{"compound": "monoclinic Na(H2S)(SeH)", "space_group": "#12", "method": "r²SCAN+rVV10 shifted to the HSE06 gap", "index of refraction at 589 nm for light polarized 11° from the c-axis": 1.60, "n (E ∥ b, λ = 589 nm)": 1.73, "589 nm refractive index along an indicatrix axis inclined at 32° to a": 1.80}
{"compound": "orthorhombic Mn5Sn", "space_group": "#65", "method": "r²SCAN", "net spin moment [μ_B/atom]": 0.0}
{"compound": "orthorhombic TmPdGa", "space_group": "#62", "method": "r²SCAN", "partial DOS of Tm 5d states at EF per eV and Tm atom": 0.57, "partial DOS of Pd 4d states at EF per eV and Pd atom": 0.19, "partial DOS of Ga 4s states at EF per eV and Ga atom": 0.042, "partial DOS of Ga 4p states at EF per eV and Ga atom": 0.60}
{"compound": "triclinic C24H36N10Ni", "space_group": "#2", "method": "r²SCAN+rVV10", "Ni 3d electron count per atom (filled states)": 8.5, "nickel 3d band centre (filled states only, valence band top at zero) [eV]": -0.98, "C 2p electron count per atom (filled states)": 2.8, "carbon 2p band centre (filled states only, valence band top at zero) [eV]": -6.33, "N 2p electron count per atom (filled states)": 3.5, "nitrogen 2p band centre (filled states only, valence band top at zero) [eV]": -5.12}
{"compound": "orthorhombic ordered Ta0.5Nb0.5Au2", "space_group": "#65", "method": "r²SCAN", "EFG Vzz (Ta) [×10²¹ V/m²]": 13.3, "η of the EFG at Ta": 0.04, "Ta quadrupolar coupling constant CQ (absolute value) [MHz]": 1016, "Ta NQR frequency ν_NQR (highest line) [MHz]": 218, "EFG Vzz (Nb) [×10²¹ V/m²]": 5.64, "η of the EFG at Nb": 0.04}
{"compound": "hexagonal MgTe(10-10) deposited on rhombohedral LaCuO2(01-12)", "method": "r²SCAN+rVV10", "interface separation energy [J/m2]": 0.68, "smallest cross-interface atomic separation [angstrom]": 1.96, "interfacial dipole energy [eV]": 1.50}
{"compound": "trigonal CoIr2", "space_group": "#164", "method": "GGA-PBEsol", "N(E) within ~0.4 eV of EF [states/eV per atom]": 1.145, "spin polarization ratio near the Fermi energy [%]": -13.18, "Γ-point frequency of the computational cell's topmost phonon branch [1/cm]": 278.5, "maximum site-projected spin moment [μ_B]": 1.468}
{"compound": "cubic CsF(100) deposited on monoclinic As2Se3(010)", "method": "r²SCAN+rVV10", "interface separation energy [J/m2]": 0.256, "smallest cross-interface atomic separation [angstrom]": 3.15, "interfacial dipole energy [eV]": -0.478}
{"compound": "BaCF", "space_group": "C2/m", "system": "+1.5% shear strain between [100] and [010]", "method": "r²SCANh", "computed smallest direct gap [eV]": 4.516}
{"compound": "triclinic SmBO3", "space_group": "#2", "system": "substitutional Ge on the B site, site 2i at 0.02 0.79 0.24", "method": "r²SCAN with HSE06 band edges", "remark": "further charges may be stable", "FWHM at room temperature of the luminescence from hole capture by a centre of charge 0 [eV]": 0.89}
{"compound": "orthorhombic ZrO(SO4)", "space_group": "#62", "method": "HSE", "electronic dielectric constant": 2.71, "optical refractive index": 1.65, "optical anisotropy Δn": 0.080, "reflectance R (hν < Eg)": 0.060, "αe [Å³ per formula unit]": 9.80}
{"compound": "tetragonal Y2Ni3RuP4", "space_group": "#115", "method": "r²SCAN", "on-site magnetic moment m_Ru [μ_B]": 0.24}
{"compound": "HfTiO4", "space_group": "P1", "system": "electrons", "method": "HSE06+SOC", "remark": "The electrons are so heavy that they may hop rather than move in bands, which the calculation assumes", "(S²σ/τ)_max at room temperature [×10¹⁰ W/(m K² s)]": 6.7, "(S²σ/τ)_max at T = 600 K [×10¹⁰ W/(m K² s)]": 8.9, "(S²σ/τ)_max at T = 900 K [×10¹⁰ W/(m K² s)]": 10}
{"compound": "cubic Cu2PtAl", "space_group": "#216", "method": "r²SCAN", "DOS at the Fermi level [per eV per atom]": 0.30}
{"compound": "Mg3RhIn4", "space_group": "I4/mmm", "method": "r²SCAN", "ε′(633 nm)": -11, "dielectric loss factor ε″ at 633 nm wavelength": 23}
{"compound": "orthorhombic Ta2Ir5Si", "space_group": "#55", "method": "r²SCAN", "computed bandgap [eV]": 0.0}
{"compound": "cubic Li3Bi", "space_group": "#225", "method": "r²SCAN", "heat of formation [eV atom⁻¹]": -0.6, "experiment": "formation enthalpy = -234 kJ/mol"}
{"compound": "monoclinic La4CoGe2", "space_group": "#11", "method": "r²SCAN", "ωp [eV]": 2.09, "Fermi velocity vF (rms) [×10⁵ m/s]": 3.21, "resistivity–mean free path product (ρλ) [×10⁻¹⁶ Ω m²]": 37.5, "ħω_p,min [eV]": 1.46, "maximum plasma energy ħω_p [eV]": 2.56, "product of resistivity and electron mean free path along the most favourable axis [×10⁻¹⁶ Ω m²]": 24.7}
{"compound": "SrSc2Te4", "space_group": "Cmcm", "method": "r²SCAN+rVV10", "shear modulus [GPa]": 24.7, "Young's modulus E [GPa]": 63.4, "Poisson's ratio σ": 0.29, "volumetric mass density [g cm⁻³]": 5.32, "hydrostatic bulk modulus [GPa]": 49.3, "universal anisotropy index (5G_V/GR + KV/KR − 6)": 0.51}
{"compound": "Ti2IrPt", "space_group": "P4/mmm", "method": "r²SCAN", "DOS at the Fermi level [per eV per atom]": 0.75}
{"compound": "tetragonal Sc2Ru5B2As", "space_group": "#127", "method": "r²SCAN", "ωp [eV]": 3.74, "Fermi velocity vF (rms) [×10⁵ m/s]": 3.65, "resistivity–mean free path product (ρλ) [×10⁻¹⁶ Ω m²]": 14.6, "ħω_p,min [eV]": 2.65, "maximum plasma energy ħω_p [eV]": 5.29, "product of resistivity and electron mean free path along the most favourable axis [×10⁻¹⁶ Ω m²]": 8.29}
{"compound": "hexagonal CaIn2P2(10-10) deposited on cubic GeTe(100)", "method": "r²SCAN+rVV10", "interface separation energy [J/m2]": 0.464, "smallest cross-interface atomic separation [angstrom]": 2.93, "interfacial dipole energy [eV]": -0.247}
{"compound": "cubic PrB6", "space_group": "#221", "method": "LAK", "remark": "4f levels left out", "computed bandgap [eV]": 0.0}
{"compound": "triclinic CsGeTaS5", "space_group": "#2", "method": "r²SCAN+rVV10", "E above hull [meV per atom]": 0.0, "E_coh [eV atom⁻¹]": 4.60, "volumetric mass density [g cm⁻³]": 4.38, "ΔHf (incl. SOC) [eV atom⁻¹]": -1.028, "experiment": "density = 4.363 g/cm³ (triclinic, calculated from X-ray cell)"}
{"compound": "monoclinic RbCaCrO4", "space_group": "#11", "method": "r²SCAN+U", "valence band effective density of states Nv at room temperature [cm⁻³]": 6.3e+20, "energy separation to the next valence band of the same spin [eV]": 0.07, "magnitude of the VBM offset between spin channels [eV]": 2.34}
{"compound": "monoclinic CrGeTe6", "space_group": "#12", "method": "r²SCAN+rVV10", "computed bandgap [eV]": 0.0}
{"compound": "Sc5Co2Te", "space_group": "I4/mcm", "method": "r²SCAN", "ωp [eV]": 1.47, "Fermi velocity vF (rms) [×10⁵ m/s]": 1.56, "resistivity–mean free path product (ρλ) [×10⁻¹⁶ Ω m²]": 39.2, "ħω_p,min [eV]": 1.43, "maximum plasma energy ħω_p [eV]": 1.49, "product of resistivity and electron mean free path along the most favourable axis [×10⁻¹⁶ Ω m²]": 37.3}
{"compound": "largely disordered Zr3La/HfSiO4 interface, with 4.5 O/nm² at the interface", "method": "r²SCAN", "remark": "a learned potential made the glass; this method failed its lab check", "gate electrode EWF [eV]": 3.552}
{"compound": "AuCl", "space_group": "I41/amd", "system": "Se on Cl's site, in equilibrium with the phases into which the crystal would decompose", "method": "r²SCAN+rVV10 with HSE06 band edges", "ΔHf (EF = E_VBM + Eg/2) [eV]": 0.91}
{"compound": "D022 NbAl3", "space_group": "I4/mmm", "method": "vdW-DF2", "lattice constant a [angstrom]": 3.889, "c-axis length [angstrom]": 8.753, "experiment": "a = 3.845, c = 8.601 Å (D0_22)"}
{"compound": "hexagonal La(0001) deposited on B2 TlCl(110)", "method": "r²SCAN+rVV10", "smallest cross-interface atomic separation [angstrom]": 2.80}
{"compound": "orthorhombic KNp2Se6", "space_group": "#71", "method": "r²SCAN+rVV10", "K 3p electron count per atom (filled states)": 6.0, "band center ε_3p − EF of occupied K states [eV]": -14.18, "Np 6d electron count per atom (filled states)": 2.2, "Np 5f electron count per atom (filled states)": 4.1, "band center ε_5f − EF of occupied Np states [eV]": -0.81, "Se 4p electron count per atom (filled states)": 4.4}